First-principles data

Within r2SCAN+rVV10, Ag1 Te5 (Cmcm, no. 63) is found to have a mean Bader charge (Ag) of 0.16 e and a mean Bader charge (Te) of -0.03 e.